We ran r²SCAN on a (10-11) slab of Fe3Ga2 (≈8 Å thick, Fe → Mo substitution at the outermost Fe sites) (remark: doubtful) and found that its work function is 4.21 eV.
We ran r²SCAN on Ni6GeAs (space group P4/mmm) and found that its unscreened plasma energy of free electrons is 3.01 eV, its least unscreened plasma energy over polarisations is 2.71 eV, its lowest plasmon is 18.61 eV, its plasmonic quality −ε1/ε2 at 633 nm is 0.60, its sunlight absorbed by an opaque piece is 36 % and its daylight through a 10 nm film is 21 %.
When MnCo (space group Pm-3m) is calculated with r²SCAN, the states at the Fermi level is 0.74 per eV per atom.
We ran r²SCAN on CuInGa2 (space group Cmcm) and found that its calculated band gap is 0.00 eV.
When lutetium replacing hafnium complexed with lutetium replacing hafnium in monoclinic HfO2 (space group P21/c) is calculated with HSE (remark: shallow levels aren't counted), the lowest stable charge is -2 e.
When a random alloy of Cu0.75Ag0.25AlSe2 (space group I-42d) is calculated with r²SCAN, the volume is 22.3 Å³/atom.
When LiMo2O5(AsO4) (space group Pmmn) is calculated with r²SCAN, the mean Bader charge (Li) is 0.92 e, the mean Bader charge (Mo) is 2.81 e, the mean Bader charge (As) is 2.91 e and the mean Bader charge (O) is -1.05 e.
When TaNi5Zn2 (space group I4/mmm) is calculated with r²SCAN, the density is 10.65 g/cm³, the energy above competing phases is -7 meV/atom, the cohesive energy is 4.57 eV/atom and the states at Fermi level is 0.32 per eV per atom.
We ran HSE on Tb on Ge's site in Ge4Te3Se (space group R3m) (site 9b at 0.16 0.84 0.33) (remark: 4f levels left out) and found that its transition level above valence band (+1/0) is 0.48 eV and its transition level below conduction band (+1/0) is 0.00 eV.
When CsTbS2 (space group R-3m) is calculated with r2SCAN+rVV10, the rms displacement at 298 K (Cs, c) is 0.112 Å, the rms displacement at 298 K (Cs, perpendicular to c) is 0.131 Å, the rms displacement at 298 K (Tb, c) is 0.092 Å, the rms displacement at 298 K (Tb, perpendicular to c) is 0.083 Å, the rms displacement at 298 K (S, c) is 0.093 Å and the rms displacement at 298 K (S, perpendicular to c) is 0.093 Å.
We ran r2SCAN with spin–orbit coupling on Zn2Sn2Sb3P (space group C2) (remark: The undoped crystal's own electrons and holes change the coefficient by 10 μV/K or more up to 10¹⁹ per cm³ at 600 K and up to 10¹⁹ at 900 K, and the second set's often at heavier doping and lower temperature too. Those values, of which some even have their sign reversed, hang on the gap, and on giving electrons and holes the same relaxation time. r2SCAN usually makes a gap too narrow. HSE06 gives these bands a gap of 0.55 eV) and found that its undoped Seebeck coefficient (third, 300 K) is -354 μV/K, its undoped Seebeck coefficient (third, 600 K) is -203 μV/K and its undoped Seebeck coefficient (third, 900 K) is -146 μV/K.
We ran r²SCAN on BaSF (space group C2/m) (at 300 K) and found that its lattice thermal conductivity (a) is 3.1 W/(m K), its lattice thermal conductivity (b) is 3.2 W/(m K) and its lattice thermal conductivity (c) is 2.4 W/(m K).
We ran r2SCAN+U on MnV2O5 (space group Cmcm) (T = 600 K) and found that its lattice thermal conductivity is 4.9 W/(m K), its isotopically pure lattice thermal conductivity is 4.9 W/(m K), its lattice thermal conductivity in 100 nm grains is 3.7 W/(m K), its lattice thermal diffusivity is 1.4 mm²/s, its isochoric heat capacity is 3.35 MJ/(m³ K) and its heat capacity weighted anharmonic linewidth percent of frequency is 5.4.
When C8H8Br2N2O3 (space group Cc) is calculated with r2SCAN+rVV10, the electrons per atom (filled shells, N 2p) is 2.7, the band centre from the valence band top (filled shells, N 2p) is -4.62 eV, the electrons per atom (filled shells, Br 4p) is 5.0 and the band centre from the valence band top (filled shells, Br 4p) is -1.55 eV.
We ran r²SCAN on In2GaSn (space group Fm-3m) and found that its plasma frequency is 9.27 eV, its rms Fermi velocity is 13.2 ×10⁵ m/s and its resistivity times mean free path is 8.01 ×10⁻¹⁶ Ω m².
We ran r²SCAN on Hg2WO4 (space group C2/c) and found that its strongest infrared line is 573 cm-1, its strongest infrared line's intensity is 3152 km/mol, its total infrared intensity is 7510 km/mol and its highest polar longitudinal frequency is 919 cm-1.